First-principles data

HSE06 hybrid DFT run on orthorhombic Sr2ZnScO5 [Cmc2_1] finished: magnitude of the largest O magnetic moment within atomic spheres = 0.42 μB
HSE06 hybrid DFT run on monoclinic CaLaAgFeO6 [Pc] finished: magnitude of the largest Fe magnetic moment within atomic spheres = 3.15 μB